DFT results

Formula & Space group & Functional & Result \\
\hline
YFe2Ge2 & I4/mmm & DFT-r2SCAN & V$_{zz}$(Y) -1.22 ×10²¹ V/m²; Y quadrupolar asymmetry parameter η$_{Q}$ 0.00; V$_{zz}$(Fe) -0.30 ×10²¹ V/m²; Fe quadrupolar asymmetry parameter η$_{Q}$ 0.00; V$_{zz}$(Ge) 6.58 ×10²¹ V/m²; Ge quadrupolar asymmetry parameter η$_{Q}$ 0.00 \\
MnIr5Al4 & P4/mmm & DFT-r2SCAN & V$_{zz}$(Mn) 1.17 ×10²¹ V/m²; Mn quadrupolar asymmetry parameter η$_{Q}$ 0.00; absolute value of the nuclear quadrupole coupling constant of manganese 9.37 MHz; highest pure quadrupole resonance frequency of manganese 2.81 MHz \\
AgGa$_{9}$Al$_{2}$ & C2/m, monoclinic & DFT-r2SCAN & V$_{zz}$(Ag) -5.86 ×10²¹ V/m²; Ag quadrupolar asymmetry parameter η$_{Q}$ 0.13; V$_{zz}$(Al) -2.49 ×10²¹ V/m²; Al quadrupolar asymmetry parameter η$_{Q}$ 0.18; absolute value of the nuclear quadrupole coupling constant of aluminum 8.82 MHz; highest pure quadrupole resonance frequency of aluminum 2.63 MHz \\
IrPtZn$_{2}$ & P4/mmm, tetragonal & DFT-r2SCAN & V$_{zz}$(Zn) 0.52 ×10²¹ V/m²; Zn quadrupolar asymmetry parameter η$_{Q}$ 0.00; absolute value of the nuclear quadrupole coupling constant of zinc 1.53 MHz; highest pure quadrupole resonance frequency of zinc 0.458 MHz \\